DFT results

Q: What does DFT-r2SCAN give for Br in an interstitial position (Br_i) in iridium monoboride (IrB) (P-6m2, hexagonal)?
A: The ΔV_rel(Br_i) is 39.6 Å³ and the change in total cell magnetisation on addition of one bromine atom is 0.00 μB.